compound, space group, theory, result
RbCeBeSe3, P21/m, r2SCAN+rVV10, valence band effective density of states N_v at room temperature 1.8e+21 cm^-3; separation of the two highest valence bands in the VBM spin channel 0.00 eV; splitting between the highest spin-up and highest spin-down valence states 1.54 eV
C5H3ClCuN2O2, Pc, r2SCAN+rVV10, valence band effective density of states N_v at room temperature 1.3e+21 cm^-3; separation of the two highest valence bands in the VBM spin channel 0.01 eV
GdMoO4Br, P-1, r²SCAN, valence band effective density of states N_v at room temperature 2.1e+20 cm^-3; separation of the two highest valence bands in the VBM spin channel 0.62 eV; splitting between the highest spin-up and highest spin-down valence states 0.03 eV
Ba2Fe(HP2O7)(P2O7), P1, r2SCAN+U, valence band effective density of states N_v at room temperature 4.3e+20 cm^-3; separation of the two highest valence bands in the VBM spin channel 0.08 eV; splitting between the highest spin-up and highest spin-down valence states 0.13 eV
NaCeSe2 (sodium cerium selenide), R-3m, r2SCAN+rVV10, valence band effective density of states N_v at room temperature 2.8e+21 cm^-3; separation of the two highest valence bands in the VBM spin channel 1.53 eV; splitting between the highest spin-up and highest spin-down valence states 1.55 eV
Pr4V5Si4O22, P-1, r2SCAN+U, valence band effective density of states N_v at room temperature 2.2e+20 cm^-3; separation of the two highest valence bands in the VBM spin channel 0.01 eV; splitting between the highest spin-up and highest spin-down valence states 2.31 eV
Ba4Eu4Zn3PtO15, P6_3mc, r²SCAN, valence band effective density of states N_v at room temperature 4.8e+20 cm^-3; separation of the two highest valence bands in the VBM spin channel 0.00 eV; splitting between the highest spin-up and highest spin-down valence states 0.20 eV
CsNpGe2Br8, R-3, r2SCAN+rVV10, valence band effective density of states N_v at room temperature 4.7e+20 cm^-3; separation of the two highest valence bands in the VBM spin channel 0.07 eV; splitting between the highest spin-up and highest spin-down valence states 1.27 eV
MnNbVO6 (manganese niobium vanadium oxide), Pca2_1, r2SCAN+U, valence band effective density of states N_v at room temperature 3.5e+20 cm^-3; separation of the two highest valence bands in the VBM spin channel 0.00 eV; splitting between the highest spin-up and highest spin-down valence states 1.34 eV
Ni15O16 (nickel oxide), R-3m, r2SCAN+U, valence band effective density of states N_v at room temperature 6.1e+19 cm^-3; separation of the two highest valence bands in the VBM spin channel 0.00 eV; splitting between the highest spin-up and highest spin-down valence states 0.73 eV
orthorhombic TmMnO3, -, r2SCAN+U, valence band effective density of states N_v at room temperature 1.1e+20 cm^-3; separation of the two highest valence bands in the VBM spin channel 0.59 eV; splitting between the highest spin-up and highest spin-down valence states 1.75 eV
Ag3F4, I-42d, r²SCAN, valence band effective density of states N_v at room temperature 9.4e+19 cm^-3; separation of the two highest valence bands in the VBM spin channel 0.14 eV; splitting between the highest spin-up and highest spin-down valence states 0.22 eV
C12H12Cl4N2O2Pu, P-1, r2SCAN+rVV10, valence band effective density of states N_v at room temperature 8.1e+20 cm^-3; separation of the two highest valence bands in the VBM spin channel 0.09 eV; splitting between the highest spin-up and highest spin-down valence states 0.14 eV
BaNiAtO6, C2, r2SCAN+U, valence band effective density of states N_v at room temperature 2.1e+20 cm^-3; separation of the two highest valence bands in the VBM spin channel 0.76 eV; splitting between the highest spin-up and highest spin-down valence states 0.61 eV
C30H16CuN6O2, P-1, r2SCAN+rVV10, valence band effective density of states N_v at room temperature 1.3e+20 cm^-3; separation of the two highest valence bands in the VBM spin channel 0.27 eV; splitting between the highest spin-up and highest spin-down valence states 0.06 eV
CsAgMoCl6, P312, r2SCAN+U+rVV10, valence band effective density of states N_v at room temperature 2.8e+20 cm^-3; separation of the two highest valence bands in the VBM spin channel 0.00 eV; splitting between the highest spin-up and highest spin-down valence states 0.19 eV
BaAuPuS3, Cmcm, r²SCAN, valence band effective density of states N_v at room temperature 2.2e+19 cm^-3; separation of the two highest valence bands in the VBM spin channel 0.23 eV; splitting between the highest spin-up and highest spin-down valence states 1.26 eV
Sr3ZnCoO6 (strontium zinc cobalt oxide), P-1, r2SCAN+U, valence band effective density of states N_v at room temperature 2.7e+20 cm^-3; separation of the two highest valence bands in the VBM spin channel 0.00 eV; splitting between the highest spin-up and highest spin-down valence states 0.02 eV
Li4Y3PuTe8 (lithium yttrium plutonium telluride), R-3m, r2SCAN+rVV10, valence band effective density of states N_v at room temperature 5.1e+18 cm^-3; separation of the two highest valence bands in the VBM spin channel 0.19 eV; splitting between the highest spin-up and highest spin-down valence states 0.37 eV
KVCl4 (potassium vanadium chloride), I4_1/amd, r2SCAN+U+rVV10, valence band effective density of states N_v at room temperature 5.2e+20 cm^-3; separation of the two highest valence bands in the VBM spin channel 0.00 eV; splitting between the highest spin-up and highest spin-down valence states 1.66 eV
RbUBr4 (rubidium uranium bromide), C2/c, r2SCAN+U, valence band effective density of states N_v at room temperature 4.2e+19 cm^-3; separation of the two highest valence bands in the VBM spin channel 0.15 eV; splitting between the highest spin-up and highest spin-down valence states 1.63 eV
KNp2Br6 (potassium neptunium bromide), C2/m, r2SCAN+rVV10, valence band effective density of states N_v at room temperature 1.2e+20 cm^-3; separation of the two highest valence bands in the VBM spin channel 0.91 eV
K2PuO2Cl4, C2/m, r2SCAN+rVV10, valence band effective density of states N_v at room temperature 5.1e+19 cm^-3; separation of the two highest valence bands in the VBM spin channel 0.45 eV; splitting between the highest spin-up and highest spin-down valence states 0.53 eV
NaCeTi2O6 (sodium cerium titanium oxide), R32, r2SCAN+U, valence band effective density of states N_v at room temperature 4.4e+20 cm^-3; separation of the two highest valence bands in the VBM spin channel 1.95 eV; splitting between the highest spin-up and highest spin-down valence states 2.00 eV
C4H10Cl4NbS2, P2_1, r2SCAN+rVV10, valence band effective density of states N_v at room temperature 1.2e+21 cm^-3; separation of the two highest valence bands in the VBM spin channel 0.00 eV; splitting between the highest spin-up and highest spin-down valence states 1.96 eV
LaPuBr5, P21/m, r2SCAN+rVV10, valence band effective density of states N_v at room temperature 3.9e+20 cm^-3; separation of the two highest valence bands in the VBM spin channel 0.00 eV
MgV2Se4 (magnesium vanadium selenide), C2/m, r²SCAN, valence band effective density of states N_v at room temperature 7.2e+19 cm^-3; separation of the two highest valence bands in the VBM spin channel 0.31 eV; splitting between the highest spin-up and highest spin-down valence states 0.40 eV
TlEuMo2O8, Pbcn, r²SCAN, valence band effective density of states N_v at room temperature 3.5e+20 cm^-3; separation of the two highest valence bands in the VBM spin channel 0.00 eV; splitting between the highest spin-up and highest spin-down valence states 0.02 eV
Gd4O4Se3, Amm2, r²SCAN, valence band effective density of states N_v at room temperature 2.5e+19 cm^-3; separation of the two highest valence bands in the VBM spin channel 0.14 eV; splitting between the highest spin-up and highest spin-down valence states 0.01 eV
NiF3 (nickel fluoride), R-3, r2SCAN+U, valence band effective density of states N_v at room temperature 7.5e+20 cm^-3; separation of the two highest valence bands in the VBM spin channel 0.08 eV; splitting between the highest spin-up and highest spin-down valence states 0.10 eV
LaEuGe2O7, C2, r²SCAN, valence band effective density of states N_v at room temperature 9.3e+20 cm^-3; separation of the two highest valence bands in the VBM spin channel 0.00 eV; splitting between the highest spin-up and highest spin-down valence states 0.58 eV
MnNpBr6 (manganese neptunium bromide), R-3, r2SCAN+U+rVV10, valence band effective density of states N_v at room temperature 3e+20 cm^-3; separation of the two highest valence bands in the VBM spin channel 0.00 eV; splitting between the highest spin-up and highest spin-down valence states 0.65 eV